When Zr2Pd2Cu (P4/mbm) is calculated with DFT (r2SCAN), the bare Drude plasma energy is 3.86 eV, the minimum unscreened plasma energy over polarizations is 3.61 eV, the lowest plasmon energy ħω_pl is 12.55 eV, the solar energy absorption of an opaque layer is 43 %, the visible light transmittance of a 10 nm film is 25 % and the energy width ΔE of the hyperbolic window is 0.00 eV. We ran DFT (r2SCAN) on LaScCu2Ge2 (P-3m1) and found that its bare Drude plasma energy is 2.63 eV, its minimum unscreened plasma energy over polarizations is 1.76 eV, its lowest plasmon energy ħω_pl is 14.36 eV, its solar energy absorption of an opaque layer is 52 %, its visible light transmittance of a 10 nm film is 26 % and its energy width ΔE of the hyperbolic window is 0.00 eV. We ran r²SCAN+rVV10 on PdSe5Ta (Cmcm, No. 63) and found that its bare Drude plasma energy is 3.36 eV, its minimum unscreened plasma energy over polarizations is 0.54 eV, its lowest plasmon energy ħω_pl is 6.52 eV, its solar energy absorption of an opaque layer is 51 %, its visible light transmittance of a 10 nm film is 37 % and its energy width ΔE of the hyperbolic window is 0.44 eV. When Ge4La3Ru2 (C2/m, No. 12) is calculated with DFT (r2SCAN), the bare Drude plasma energy is 2.54 eV, the minimum unscreened plasma energy over polarizations is 1.80 eV, the lowest plasmon energy ħω_pl is 14.63 eV, the solar energy absorption of an opaque layer is 49 %, the visible light transmittance of a 10 nm film is 30 % and the energy width ΔE of the hyperbolic window is 0.00 eV. When Gd3OSc (Pm-3m, No. 221) is calculated with DFT (r2SCAN), the bare Drude plasma energy is 2.46 eV, the lowest plasmon energy ħω_pl is 12.55 eV, the −Re(ε)/Im(ε) at a wavelength of 633 nm is 0.25, the solar energy absorption of an opaque layer is 44 %, the visible light transmittance of a 10 nm film is 30 % and the absorptive part ε2 of the interband dielectric function averaged from 800 to 2500 nm is 30. We ran DFT (r2SCAN) on Cu2In5Zr4 (P2/m, No. 10) and found that its bare Drude plasma energy is 2.93 eV, its minimum unscreened plasma energy over polarizations is 1.90 eV, its lowest plasmon energy ħω_pl is 14.05 eV, its solar energy absorption of an opaque layer is 45 %, its visible light transmittance of a 10 nm film is 21 % and its energy width ΔE of the hyperbolic window is 0.00 eV. We ran DFT (r2SCAN) on SrCu2Ge (P63/mmc) and found that its bare Drude plasma energy is 4.87 eV, its minimum unscreened plasma energy over polarizations is 3.20 eV, its lowest plasmon energy ħω_pl is 12.19 eV, its −Re(ε)/Im(ε) at a wavelength of 633 nm is 0.34, its solar energy absorption of an opaque layer is 45 % and its visible light transmittance of a 10 nm film is 40 %. We ran DFT (r2SCAN) on In3Mg6Pt (Pnnm, No. 58) and found that its bare Drude plasma energy is 4.99 eV, its minimum unscreened plasma energy over polarizations is 4.46 eV, its lowest plasmon energy ħω_pl is 11.53 eV, its −Re(ε)/Im(ε) at a wavelength of 633 nm is 1.3, its solar energy absorption of an opaque layer is 20 % and its visible light transmittance of a 10 nm film is 21 %. We ran DFT (r2SCAN) on Au4InSn12 (Im-3, No. 204) and found that its bare Drude plasma energy is 3.55 eV, its lowest plasmon energy ħω_pl is 12.36 eV, its −Re(ε)/Im(ε) at a wavelength of 633 nm is 0.43, its solar energy absorption of an opaque layer is 29 %, its visible light transmittance of a 10 nm film is 13 % and its absorptive part ε2 of the interband dielectric function averaged from 800 to 2500 nm is 67. We ran DFT (r2SCAN) on Ga2InZn3 (C2/m, No. 12) and found that its bare Drude plasma energy is 7.49 eV, its minimum unscreened plasma energy over polarizations is 6.54 eV, its lowest plasmon energy ħω_pl is 12.52 eV, its −Re(ε)/Im(ε) at a wavelength of 633 nm is 1.2, its solar energy absorption of an opaque layer is 16 % and its visible light transmittance of a 10 nm film is 10 %. When C2CaCoFe (I-4m2, No. 119) is calculated with DFT (r2SCAN), the bare Drude plasma energy is 3.71 eV, the minimum unscreened plasma energy over polarizations is 3.20 eV, the lowest plasmon energy ħω_pl is 11.89 eV, the solar energy absorption of an opaque layer is 54 %, the visible light transmittance of a 10 nm film is 31 % and the energy width ΔE of the hyperbolic window is 0.00 eV. When LaSbTeY (R3m, No. 160) is calculated with r²SCAN+rVV10, the bare Drude plasma energy is 4.13 eV, the lowest plasmon energy ħω_pl is 1.29 eV, the transparency window width above the plasmon energy is 0.20 eV, the solar energy absorption of an opaque layer is 60 %, the visible light transmittance of a 10 nm film is 51 % and the energy width ΔE of the hyperbolic window is 0.00 eV. When Au2Ga8Pt3 (Cmmm, No. 65) is calculated with DFT (r2SCAN), the bare Drude plasma energy is 5.28 eV, the minimum unscreened plasma energy over polarizations is 4.79 eV, the lowest plasmon energy ħω_pl is 14.84 eV, the −Re(ε)/Im(ε) at a wavelength of 633 nm is 0.37, the solar energy absorption of an opaque layer is 32 % and the visible light transmittance of a 10 nm film is 20 %. We ran DFT (r2SCAN) on InPt2Sn (P-6m2, No. 187) and found that its bare Drude plasma energy is 7.37 eV, its minimum unscreened plasma energy over polarizations is 5.40 eV, its lowest plasmon energy ħω_pl is 12.48 eV, its −Re(ε)/Im(ε) at a wavelength of 633 nm is 0.91, its solar energy absorption of an opaque layer is 34 % and its visible light transmittance of a 10 nm film is 42 %. We ran DFT (r2SCAN) on Sc4Pt2Cu (R-3m) and found that its bare Drude plasma energy is 3.34 eV, its minimum unscreened plasma energy over polarizations is 3.23 eV, its lowest plasmon energy ħω_pl is 12.12 eV, its −Re(ε)/Im(ε) at a wavelength of 633 nm is 0.41, its solar energy absorption of an opaque layer is 47 % and its visible light transmittance of a 10 nm film is 49 %. We ran DFT (r2SCAN) on La2Zn15Al2 (R-3m) and found that its bare Drude plasma energy is 4.08 eV, its minimum unscreened plasma energy over polarizations is 3.82 eV, its lowest plasmon energy ħω_pl is 12.60 eV, its −Re(ε)/Im(ε) at a wavelength of 633 nm is 0.11, its solar energy absorption of an opaque layer is 33 % and its visible light transmittance of a 10 nm film is 10 %. We ran DFT (r2SCAN) on IrPt5Sc6 (Cmmm, No. 65) and found that its bare Drude plasma energy is 6.64 eV, its lowest plasmon energy ħω_pl is 12.02 eV, its −Re(ε)/Im(ε) at a wavelength of 633 nm is 0.98, its solar energy absorption of an opaque layer is 34 %, its visible light transmittance of a 10 nm film is 56 % and its energy width ΔE of the hyperbolic window is 0.00 eV. We ran DFT (r2SCAN) on IrO4Rh (I4_1md, No. 109) and found that its bare Drude plasma energy is 3.25 eV, its minimum unscreened plasma energy over polarizations is 2.93 eV, its lowest plasmon energy ħω_pl is 8.19 eV, its solar energy absorption of an opaque layer is 62 %, its visible light transmittance of a 10 nm film is 63 % and its energy width ΔE of the hyperbolic window is 0.00 eV. When Ti2Mn2Fe2GeSi (P-4m2) is calculated with DFT (r2SCAN), the bare Drude plasma energy is 2.91 eV, the minimum unscreened plasma energy over polarizations is 2.72 eV, the lowest plasmon energy ħω_pl is 18.83 eV, the solar energy absorption of an opaque layer is 48 %, the visible light transmittance of a 10 nm film is 21 % and the energy width ΔE of the hyperbolic window is 0.00 eV. We ran DFT (r2SCAN) on La2Ag2Zn15 (R-3m) and found that its bare Drude plasma energy is 3.83 eV, its minimum unscreened plasma energy over polarizations is 3.56 eV, its lowest plasmon energy ħω_pl is 11.76 eV, its −Re(ε)/Im(ε) at a wavelength of 633 nm is 0.30, its solar energy absorption of an opaque layer is 32 % and its visible light transmittance of a 10 nm film is 17 %. When Al6Sr5 (P-6m2, No. 187) is calculated with DFT (r2SCAN), the bare Drude plasma energy is 2.43 eV, the lowest plasmon energy ħω_pl is 11.07 eV, the −Re(ε)/Im(ε) at a wavelength of 633 nm is 0.05, the solar energy absorption of an opaque layer is 44 %, the visible light transmittance of a 10 nm film is 29 % and the energy width ΔE of the hyperbolic window is 0.00 eV. When Au3Si2Sr (C2/m, No. 12) is calculated with DFT (r2SCAN), the bare Drude plasma energy is 4.22 eV, the minimum unscreened plasma energy over polarizations is 2.88 eV, the lowest plasmon energy ħω_pl is 13.69 eV, the −Re(ε)/Im(ε) at a wavelength of 633 nm is 0.36, the solar energy absorption of an opaque layer is 40 % and the visible light transmittance of a 10 nm film is 33 %. When Ni2Y2Zn (C2/c, No. 15) is calculated with DFT (r2SCAN), the bare Drude plasma energy is 2.92 eV, the minimum unscreened plasma energy over polarizations is 2.45 eV, the lowest plasmon energy ħω_pl is 13.20 eV, the −Re(ε)/Im(ε) at a wavelength of 633 nm is 0.22, the solar energy absorption of an opaque layer is 38 % and the visible light transmittance of a 10 nm film is 25 %. When Te4Y3 (C2/m, No. 12) is calculated with r²SCAN+rVV10, the bare Drude plasma energy is 3.15 eV, the minimum unscreened plasma energy over polarizations is 2.77 eV, the lowest plasmon energy ħω_pl is 1.21 eV, the transparency window width above the plasmon energy is 0.84 eV, the solar energy absorption of an opaque layer is 69 % and the visible light transmittance of a 10 nm film is 63 %. We ran DFT (r2SCAN) on face-centered cubic Hf and found that its bare Drude plasma energy is 6.08 eV, its lowest plasmon energy ħω_pl is 8.08 eV, its −Re(ε)/Im(ε) at a wavelength of 633 nm is 0.51, its solar energy absorption of an opaque layer is 40 %, its visible light transmittance of a 10 nm film is 35 % and its absorptive part ε2 of the interband dielectric function averaged from 800 to 2500 nm is 23. We ran DFT (r2SCAN) on Y4C (P-3m1) and found that its bare Drude plasma energy is 1.95 eV, its minimum unscreened plasma energy over polarizations is 0.60 eV, its lowest plasmon energy ħω_pl is 11.43 eV, its solar energy absorption of an opaque layer is 55 %, its visible light transmittance of a 10 nm film is 32 % and its energy width ΔE of the hyperbolic window is 0.00 eV. We ran DFT (r2SCAN) on InMg2Rh2Sc5 (P4/mbm, No. 127) and found that its bare Drude plasma energy is 2.78 eV, its minimum unscreened plasma energy over polarizations is 2.42 eV, its lowest plasmon energy ħω_pl is 12.23 eV, its −Re(ε)/Im(ε) at a wavelength of 633 nm is 0.09, its solar energy absorption of an opaque layer is 42 % and its visible light transmittance of a 10 nm film is 32 %. When BiPd5Sn (P4/mmm, No. 123) is calculated with DFT (r2SCAN), the bare Drude plasma energy is 4.19 eV, the −Re(ε)/Im(ε) at a wavelength of 633 nm is 0.45, the solar energy absorption of an opaque layer is 37 %, the visible light transmittance of a 10 nm film is 25 %, the energy width ΔE of the hyperbolic window is 0.00 eV and the absorptive part ε2 of the interband dielectric function averaged from 800 to 2500 nm is 42. When LaPd5ScSi2 (P4/mmm, No. 123) is calculated with DFT (r2SCAN), the bare Drude plasma energy is 3.18 eV, the lowest plasmon energy ħω_pl is 12.82 eV, the −Re(ε)/Im(ε) at a wavelength of 633 nm is 0.07, the solar energy absorption of an opaque layer is 42 %, the visible light transmittance of a 10 nm film is 22 % and the energy width ΔE of the hyperbolic window is 0.00 eV. We ran DFT (r2SCAN) on Mn4RuTi5 (P4/mmm, No. 123) and found that its bare Drude plasma energy is 4.55 eV, its minimum unscreened plasma energy over polarizations is 3.35 eV, its lowest plasmon energy ħω_pl is 9.98 eV, its solar energy absorption of an opaque layer is 44 %, its visible light transmittance of a 10 nm film is 24 % and its energy width ΔE of the hyperbolic window is 0.00 eV. When Nb2RhAu (P4/mmm) is calculated with DFT (r2SCAN), the bare Drude plasma energy is 6.10 eV, the minimum unscreened plasma energy over polarizations is 5.88 eV, the lowest plasmon energy ħω_pl is 13.17 eV, the −Re(ε)/Im(ε) at a wavelength of 633 nm is 0.45, the solar energy absorption of an opaque layer is 34 % and the visible light transmittance of a 10 nm film is 20 %. When Ba2Pt6SbSi (C2/m, No. 12) is calculated with DFT (r2SCAN), the bare Drude plasma energy is 3.36 eV, the minimum unscreened plasma energy over polarizations is 2.60 eV, the lowest plasmon energy ħω_pl is 11.47 eV, the solar energy absorption of an opaque layer is 45 %, the visible light transmittance of a 10 nm film is 24 % and the energy width ΔE of the hyperbolic window is 0.00 eV.